YPt₂Al (Fm3̄m) | r2SCAN meta-GGA | unit-cell volume: 286.4 Å³ | number of atoms in the cell: 16
In₂NSb (P4̄m2) | DFT (PBEsol) | cell volume V: 94.62 Å³ | number of formula units Z: 1 | volume per atom: 23.65 Å³
SrO₄ (C2/c) | DFT (PBEsol) | cell volume: 242.5 Å³ | number of formula units Z: 4
SrScAg5 (I-4m2) | HSE06 hybrid DFT | unit cell volume: 306.0 Å³ | number of formula units Z: 2
MgZr₂Mo (P4/mmm) | DFT (PBEsol) | unit cell volume: 79.80 Å³ | number of formula units Z: 1
NiAs-type AlP (P6₃/mmc) | r2SCAN meta-GGA | conventional cell volume: 63.96 Å³ | number of atoms in the cell: 4
MgZn₃O₄ (I4/mmm) | MACE-MPA-0 (machine-learned potential) | unit cell volume: 161.0 Å³ | number of formula units Z: 2
IrAl₈ (I4/mmm) | r2SCAN meta-GGA | cell volume (Z = 2): 273.9 Å³ | volume per atom: 15.22 Å³
SnSiGe4C6 (Cm) | DFT (PBEsol) | cell volume (24 atoms): 296.7 Å³
Li₂HgSnSe₄ (I4̄2m) | r2SCAN meta-GGA | unit cell volume: 420.0 Å³ | number of atoms in the cell: 16
Sc₃In₃HfSe₈ (R3̄m) | DFT (PBEsol) | unit-cell volume (hexagonal axes, Z = 3): 1134 Å³ | volume per atom: 25.20 Å³
Sr₃Pd₃Al₂ (Pnma) | r2SCAN meta-GGA | cell volume: 802.6 Å³ | number of atoms in the cell: 32